## rhombohedral Ga7P5As2 (No. 160)
PBE0+SOC results
unit cell volume (hexagonal axes, Z = 3): 883.7 Å³

## CdI2-type tin diselenide
rev-vdW-DF2 results
volume of the conventional unit cell: 78.84 Å³
number of atoms in the cell: 3

## defect stannite zinc indium selenide
PET-MAD-S 1.6+D3(BJ) (machine-learned potential) results
conventional cell volume: 376.5 Å³
number of atoms in the cell: 14

## monoclinic Be2SnGeP2As2 (No. 5)
HISS results
unit cell volume: 311.5 Å³
number of atoms in the cell: 16

## Y4GeS3 (R-3m)
r2SCAN+rVV10 results
unit cell volume (hexagonal axes, Z = 3): 531.4 Å³
volume per atom: 22.14 Å³

## AlB2-type hafnium diboride
DFT (PBEsol) results
cell volume (Z = 1): 29.19 Å³
volume per atom: 9.730 Å³

## trigonal PbHgS2 (No. 156)
PET-MAD-S 1.6 (machine-learned potential) results
unit cell volume: 123.0 Å³
number of atoms in the cell: 4

## rhombohedral CsRb2Au3Bi2 (No. 166)
SevenNet-l3i5 (machine-learned potential) results
volume of the conventional unit cell (hexagonal axes): 906.8 Å³
number of atoms in the cell: 24
volume per atom: 37.78 Å³